DFT results

1. La$_2$CoZnIn in P4/mmm, No. 123: DFT (r2SCAN) lightness in the CIE L*a*b* color space 78, CIE 1976 a* coordinate 3, CIE b* 0.00, metric chroma C*$_{ab}$ 3
2. Zr$_4$CuP in P4/mcc, No. 124, tin dissolved at low concentration: DFT (r2SCAN) (remark: it replaces Cu; with a chemical potential of -0.27 eV for the replaced atom) solution energy relative to the elemental solute -1.33 eV
3. CoI$_3$ in R$\bar{3}$, No. 148: rVV10 lowest optical phonon frequency at Γ (imaginary shown as negative) 58.32 cm⁻¹
4. Al$_2$Si$_2$P$_3$Br$_3$ in P31m, No. 157: DFT-LDA (remark: doubtful: it includes the strain energy of another functional's geometry) E$_f$ -0.5 eV atom⁻¹
5. KPaPd$_2$Sb$_2$ in P$\bar{3}$m1, No. 164: r2SCAN+rVV10 principal component of the electric field gradient at the potassium site -0.69 ×10²¹ V/m², quadrupole asymmetry parameter for potassium 0.00, K quadrupolar coupling constant C$_Q$ (absolute value) 1.01 MHz, highest NQR transition frequency for K 0.505 MHz, principal component of the electric field gradient at the palladium site 10.1 ×10²¹ V/m², quadrupole asymmetry parameter for palladium 0.00
6. ZrTi$_2$Al$_5$ in I4/mmm, No. 139, Ge$_{Al}$ (next to 8 Al and 4 Zr), 1 in 25: DFT (r2SCAN) unit cell dimension a 3.996 Å, c-axis lattice parameter 16.64 Å, mean dopant–neighbour distance over the 12 closest atoms 2.912 Å, atomic volume change ΔΩ/Ω$_0$ -0.023 %
7. La$_2$Ru$_2$Si in C2/c, No. 15: DFT (r2SCAN) avg. Bader charge (La) 1.22 e, avg. Bader charge (Ru) -1.18 e, avg. Bader charge (Si) -0.08 e
8. FeAuBr4 in P-42c: r2SCAN+U+rVV10 m*$_{DOS}$ (electrons) 5.6 m0, 300 K effective density of conduction-band states N$_C$ 3.4e+20 per cm³, energy of the next same-spin conduction band above the lowest conduction band 0.01 eV, hole effective mass m$_p$* 2.1 m0, effective hole mass for density of states calculations 1.8 m0, hole effective density of states (Nv) at 300 K 6e+19 per cm³
9. CeHf3O8 in P-1, neutral Hf vacancy, site 2i at 0.22 0.71 0.48, Hf-rich: DFT (r2SCAN) total magnetic moment change ΔM 0.0 μ_B
10. Y$_3$Mg$_3$RhCuZn in P$\bar{6}$, No. 174: DFT (r2SCAN) stiffness coefficient c$_{11}$ 90.4 GPa, stiffness coefficient c$_{12}$ 40.1 GPa, stiffness coefficient c$_{13}$ 59.1 GPa, stiffness coefficient c$_{33}$ 84.2 GPa, stiffness coefficient c$_{44}$ 39.3 GPa
11. HfV3OF17 in Pc: r2SCAN+U+rVV10 sliding barrier ΔE$_{slide}$ 1.66 meV/Å^2
12. ZrTa$_3$V$_8$ in P3m1, No. 156: DFT (r2SCAN) Re ε$_r$ at 633 nm wavelength 2.7, ε″(633 nm) 38
13. largely disordered AlHf/a-Al$_2$O$_3$ interface, with 4.5 interfacial O atoms per nm²: DFT (r2SCAN) (remark: a learned potential made the glass) Φ$_m$ of the separated electrode 4.024 eV
14. La$_2$Ir$_3$PtAl$_4$ in P$\bar{4}$m2, No. 115: DFT (r2SCAN) average Bader volume per La atom 20.6 Å^3, average Bader volume per Ir atom 31.7 Å^3, average Bader volume per Pt atom 25.9 Å^3, average Bader volume per Al atom 6.9 Å^3
15. ZnInAlO4 in Cmcm, N on O's site, site 8g at 0.24 0.51 0.25, in the growth that favours it most: r2SCAN with HSE06 band edges defect formation energy of the +1 charge state for E$_F$ at the valence band edge 3.96 eV, defect formation energy of the 0 charge state for E$_F$ at the valence band edge 3.11 eV, defect formation energy of the -1 charge state for E$_F$ at the valence band edge 4.58 eV
16. Cs2CrAs2 in Ibam: r2SCAN+rVV10 site-projected magnetic moment of Cr 2.65 μ_B, site-projected magnetic moment of As -0.23 μ_B
17. CsKIn$_2$I$_8$ in R$\bar{3}$, No. 148: r2SCAN+rVV10 volume 46 Å^3/atom
18. Ti3Pt2NiSi3 in P3m1: DFT (r2SCAN) computed bandgap energy 1.0 eV
19. AgIn$_2$PSe$_2$ in I$\bar{4}$m2, No. 119, F$_{Se}$, in the growth that favours it most: r2SCAN+rVV10 with HSE06 band edges E$_{form}$ (E$_F$ at midgap) 1.14 eV
20. ThHSI in R3m, No. 160: r2SCAN+rVV10 principal component of the electric field gradient at the iodine site 5.92 ×10²¹ V/m², quadrupole asymmetry parameter for iodine 0.00, I quadrupolar coupling constant C$_Q$ (absolute value) 98.5 MHz, highest NQR transition frequency for I 29.6 MHz
21. NiAuAs$_2$ in P$\bar{3}$m1, No. 164: DFT (r2SCAN) imaginary dielectric function ε$_2$ (interband only) at 3 eV 15, imaginary dielectric function ε$_2$ (interband only) at 5 eV 6.9
22. LaCoRuP2 in I-4m2: DFT (r2SCAN) imaginary dielectric function ε$_2$ (interband only) at 0.5 eV 47, imaginary dielectric function ε$_2$ (interband only) at 0.75 eV 28, imaginary dielectric function ε$_2$ (interband only) at 1 eV 23, imaginary dielectric function ε$_2$ (interband only) at 1.25 eV 23, imaginary dielectric function ε$_2$ (interband only) at 1.5 eV 19, imaginary dielectric function ε$_2$ (interband only) at 2 eV 15
23. Sc2FePt3Si4 in P-4m2: DFT (r2SCAN) partial DOS of Sc 3d states at E$_F$ per eV and Sc atom 0.77, partial DOS of Fe 3d states at E$_F$ per eV and Fe atom 1.19, partial DOS of Pt 5d states at E$_F$ per eV and Pt atom 0.17, partial DOS of Si 3p states at E$_F$ per eV and Si atom 0.22
24. rock-salt NbC in Fm-3m, +2.25% uniaxial strain along [111]: hybrid DFT (HSE06) lowest optical phonon frequency at Γ (imaginary shown as negative) 530.3 cm⁻¹